{"compound": "GeIrTi", "space_group": "P-62c", "system": "neutral titanium monovacancy (V_Ti), cell size N_atoms = 36", "method": "HSE06", "density of states within about 0.4 eV of the Fermi energy [states/eV per atom]": 0.337}
{"compound": "Sn4Ti6Zr", "space_group": "R-3m", "system": "+1% equibiaxial strain in (0001)", "method": "r2SCAN", "density of states within about 0.4 eV of the Fermi energy [states/eV per atom]": 1.002, "strain energy Es [meV per atom]": 2.658, "average of the two in-plane principal stresses (tension taken as positive) [GPa]": 2.289}
{"compound": "Au4BiIn7", "space_group": "P-43m", "method": "r2SCAN+rVV10", "density of states within about 0.4 eV of the Fermi energy [states/eV per atom]": 0.322}
{"compound": "Al2CoCuRh2Ti2", "space_group": "P-4m2", "system": "substitutional gallium on the aluminum site (Ga_Al), 1-in-8 replacement", "method": "r2SCAN", "density of states within about 0.4 eV of the Fermi energy [states/eV per atom]": 0.494, "electron spin polarization in an energy window around EF [%]": 32.50, "net magnetic moment of the simulation cell (spin only) [μB]": 5.577, "maximum atom-resolved spin moment [μB]": 1.428}
{"compound": "Pd2AsTe3", "space_group": "P-3m1", "method": "WC", "density of states within about 0.4 eV of the Fermi energy [states/eV per atom]": 0.419}
{"compound": "BaCo2Ga9", "space_group": "P6/mmm", "method": "r2SCAN+SOC", "density of states within about 0.4 eV of the Fermi energy [states/eV per atom]": 0.190}
{"compound": "La2Sb", "space_group": "Pnma", "method": "LDA", "density of states within about 0.4 eV of the Fermi energy [states/eV per atom]": 1.045}
{"compound": "Cu2Pt3", "space_group": "P4/m", "method": "HSEsol", "density of states within about 0.4 eV of the Fermi energy [states/eV per atom]": 0.579}
{"compound": "Ag4Ca3Sr", "space_group": "Pmm2", "system": "neutral silver monovacancy (V_Ag) (next to 2 Ag, 5 Ca and 2 Sr), cell size N_atoms = 32", "method": "r2SCAN+SOC", "density of states within about 0.4 eV of the Fermi energy [states/eV per atom]": 0.559}
{"compound": "Pd3Se4", "space_group": "R-3m", "system": "substitutional tellurium on the selenium site (Te_Se) (site 1 of 2), 1-in-16 replacement", "method": "r2SCAN+D3(BJ)", "density of states within about 0.4 eV of the Fermi energy [states/eV per atom]": 0.382}
{"compound": "Au4In5Sn3", "space_group": "I-42m", "method": "HISS", "density of states within about 0.4 eV of the Fermi energy [states/eV per atom]": 0.291}
{"compound": "AlCa2Cu3Sn4", "space_group": "P-4m2", "method": "vdW-DF-cx", "density of states within about 0.4 eV of the Fermi energy [states/eV per atom]": 0.276}
{"compound": "BaC6Ta4", "space_group": "P4/mmm", "system": "+2% strain applied along the [110] axis", "method": "SG4", "density of states within about 0.4 eV of the Fermi energy [states/eV per atom]": 0.554, "strain energy Es [meV per atom]": 1.576, "uniaxial stress σ (positive in tension) [GPa]": 1.687}
{"compound": "Pd2Ta", "space_group": "Immm", "system": "substitutional lead on the tantalum site (Pb_Ta), 1-in-9 replacement", "method": "LDA", "density of states within about 0.4 eV of the Fermi energy [states/eV per atom]": 0.605}
{"compound": "Al2In4N3P3", "space_group": "P3m1", "system": "with the lattice vectors of In4Al2N3As3", "method": "r2SCAN", "density of states within about 0.4 eV of the Fermi energy [states/eV per atom]": 0.076}
{"compound": "Pd5ScTe", "space_group": "P4/mmm", "system": "substitutional selenium on the tellurium site (Se_Te), 1-in-4 replacement", "method": "r2SCAN", "density of states within about 0.4 eV of the Fermi energy [states/eV per atom]": 0.363}
{"compound": "TaNbMo2C2", "space_group": "P3m1", "method": "r2SCAN", "density of states within about 0.4 eV of the Fermi energy [states/eV per atom]": 0.371}
{"compound": "CdCoLa2Mg", "space_group": "P4/mmm", "method": "MVS", "density of states within about 0.4 eV of the Fermi energy [states/eV per atom]": 0.773}
{"compound": "Bi3CoMn3Ru5", "space_group": "Imm2", "method": "r2SCAN", "density of states within about 0.4 eV of the Fermi energy [states/eV per atom]": 0.492, "electron spin polarization in an energy window around EF [%]": 65.44, "highest Gamma-point phonon wavenumber of the calculated cell [cm-1]": 220.5, "maximum atom-resolved spin moment [μB]": 3.909, "MnRu2Bi–MnCo2Bi mixing energy (Fm-3m endmembers as reference) [meV per atom]": 0.569}
{"compound": "Al3Ca2Ir2", "space_group": "C2/m", "method": "r2SCAN", "density of states within about 0.4 eV of the Fermi energy [states/eV per atom]": 0.442}
{"compound": "As4Nb3Se4Ta", "space_group": "C2", "system": "2.5 GPa", "method": "HSE06", "density of states within about 0.4 eV of the Fermi energy [states/eV per atom]": 0.391}
{"compound": "HfInMg2", "space_group": "P4/mmm", "system": "neutral indium-on-magnesium antisite defect (In_Mg), cell size N_atoms = 32", "method": "PBEsol", "density of states within about 0.4 eV of the Fermi energy [states/eV per atom]": 0.423}
{"compound": "Hg2Se6SnZn3", "space_group": "C2", "method": "LDA", "density of states within about 0.4 eV of the Fermi energy [states/eV per atom]": 0.167}
{"compound": "C15 ZrMo2", "space_group": "Fd-3m", "system": "Ta substituting for Zr, 1 in 8", "method": "r2SCAN", "density of states within about 0.4 eV of the Fermi energy [states/eV per atom]": 0.550}